Calculated properties

* LaCo2B2 (I4/mmm), gap: HSE06, wavelength: 365, period: 100, width: 30, height: 150: Meep, on r2SCAN WGP ER (λ = 365 nm) 28.0 dB, pass-axis transmittance of the wire grid at 365 nm 65 %
* orthorhombic perovskite SrOsO3: Meep, on r2SCAN WGP ER (λ = 365 nm) 5.5 dB, pass-axis transmittance of the wire grid at 365 nm 82 %